DFT results

MoAlB MAB phase (space group Cmcm) by DFT (r2SCAN) -> plasma frequency ω_p 3.1 eV, rms Fermi velocity 0.44 ×10⁶ m/s, N_↑(E_F) + N_↓(E_F) 0.23 per eV per atom, electron-phonon interaction constant λ_el-ph 0.22, electron–phonon transport coupling constant λ_tr 0.23, phonon energy at which the cumulative transport electron-phonon coupling reaches half its total 30 meV
La7Rh3 (space group P63mc) by DFT (r2SCAN) -> plasma frequency ω_p 1.9 eV, rms Fermi velocity 0.21 ×10⁶ m/s, logarithmic average phonon frequency ω_log 7.1 meV, ħω̄_2 8.4 meV, λ⟨(ħω)²⟩ 61 meV², phonon energy at 50% of the integrated e-ph coupling strength λ 7.2 meV
cubic Laves phase SrPd2 (space group Fd-3m) by DFT (r2SCAN) -> plasma frequency ω_p 2.9 eV, rms Fermi velocity 0.47 ×10⁶ m/s, logarithmic average phonon frequency ω_log 11 meV, ħω̄_2 13 meV, λ⟨(ħω)²⟩ 23 meV², phonon energy at 50% of the integrated e-ph coupling strength λ 13 meV
Hf2PSe2 (space group R-3m) by PBEsol with spin–orbit coupling -> ħω_p,a 4.7 eV, c-axis plasma frequency 1.7 eV